Ti3TaMoAl (I4/mmm, no. 139); EAM (force field) (remark: doubtful: it relaxed to a cell whose proportions differ from the given one's by over 8%); unit cell volume (Z = 4) 416.0 Å³
B3P2As (Cm); PBEsol; unit cell volume (24 atoms) 292.9 Å³
Cd2SeTe (P3m1); PET-OMat-S (machine-learned potential); cell volume V 132.3 Å³; number of atoms in the cell 4
CuInSiTe4 (I-4, no. 82); r²SCAN; unit cell volume (14 atoms) 443.5 Å³
Cu2AgAl2 (R-3m, no. 166); PET-OMat-S (machine-learned potential); volume of the unit cell (hexagonal axes) 218.3 Å³; number of atoms in the cell 15
C6Al2Cl10N2S4 (P-1, no. 2); rVV10; conventional cell volume (Z = 1) 519.3 Å³
cubic BaSnO3 (Pm-3m); r²SCAN; cell volume (Z = 1) 70.95 Å³; volume per atom 14.19 Å³
BaBiSb (P21/m, no. 11); r2SCAN+rVV10; unit cell volume 217.6 Å³; number of atoms in the cell 6; volume per atom 36.27 Å³
BaSnF6 (R-3m, no. 166); SevenNet-l3i5 (machine-learned potential); unit cell volume (hexagonal axes) 382.7 Å³; number of formula units Z 3; volume per atom 15.94 Å³
NbReS2Se2 (P3m1); LDA; unit cell volume 225.0 Å³; number of formula units Z 2
CsLiF2 (P4/nmm, no. 129); r2SCAN+rVV10; unit cell volume 130.5 Å³; number of formula units Z 2
Sc2SbS (R-3m, no. 166); HSE06; cell volume V (hexagonal axes) 252.8 Å³; number of formula units Z 3